First-principles data

r²SCAN run on Mn3Al2Ge [C2/m] finished: unit-cell volume (12 atoms) = 166.4 Å³
GGA-PBE run on wurtzite AlP [P63mc] finished: unit-cell volume (4 atoms) = 83.52 Å³
r²SCAN run on Rb2PdF3Cl [Amm2] finished: unit-cell volume = 314.0 Å³, number of formula units Z = 2
PET-MAD-S 1.6+D3(BJ) (machine-learned potential) run on C2N2Se4 [P21/c] finished: unit-cell volume = 767.4 Å³, number of formula units Z = 4
r²SCAN run on NiCuAl2 [P4/mmm] finished: unit-cell volume (Z = 1) = 49.03 Å³
r²SCAN run on Rb2LiSn4 [P-1] finished: unit-cell volume = 2037 Å³, number of formula units Z = 8
GGA-PBEsol run on Na3Sr3Sb2Bi [P-62m] finished: unit-cell volume (9 atoms) = 284.1 Å³
PET-OMAD-S (machine-learned potential) run on Ag2C [Fm-3m] finished: unit-cell volume (12 atoms) = 167.8 Å³, volume per atom = 13.99 Å³
r²SCAN run on Cs4CdGa12Sb6P4 [R-3] finished: unit-cell volume (hexagonal axes) = 4287 Å³, number of formula units Z = 6
SevenNet-0+D3(BJ) (machine-learned potential) run on β-InSe [P63/mmc] finished: unit-cell volume = 238.6 Å³, number of atoms in the cell = 8
GGA-PBEsol run on LaPtGeN [P4/nmm] finished: unit-cell volume (Z = 2) = 137.6 Å³
DFT-LDA run on Au3CdSn [P3m1] finished: unit-cell volume = 99.43 Å³, number of formula units Z = 1
PBE+D3(BJ) run on MoReS3Se [P-6m2] finished: unit-cell volume = 210.6 Å³, number of atoms in the cell = 12, volume per atom = 17.55 Å³
r²SCAN+rVV10 run on MnTiTe4 [P2/m] finished: unit-cell volume = 163.0 Å³, number of formula units Z = 1, volume per atom = 27.17 Å³
MACE-MPA-0 (machine-learned potential) run on Ag2CuIn [P4/mmm] finished: unit-cell volume (4 atoms) = 69.99 Å³
r²SCAN run on Sr2Ga2Al [C2/m] finished: unit-cell volume = 535.9 Å³, number of formula units Z = 4, volume per atom = 26.79 Å³